{"formula": "hexagonal Ag2Ti", "sg": "P6/mmm", "xc": "optB86b-vdW+SOC", "electronic DOS in a window of about ±0.2 eV centered on the Fermi energy [states/eV per atom]": 0.881}
{"formula": "KLi4TlBi2", "sg": "P4/mmm", "xc": "r2SCAN", "energy above the convex hull [meV/atom]": 48, "E_coh [eV per atom]": 2.21, "density ρ [g/cc]": 6.00, "formation energy per atom including spin-orbit coupling [eV per atom]": -0.471}
{"formula": "tetragonal Ga5RhSc2", "sg": "I4/mmm", "xc": "r2SCAN", "density of states at the Fermi level [per eV per atom]": 0.45}
{"formula": "tetragonal SnGa3Pt4Sr2", "sg": "P-4m2", "xc": "r2SCAN", "real part of the dielectric function at 633 nm": -10, "optical dielectric constant (imaginary part, 633 nm)": 16}